{"compound": "ReIrAl4", "space_group": "F222", "method": "r2SCAN meta-GGA", "net magnetization [Bohr magnetons per atom]": 0.00}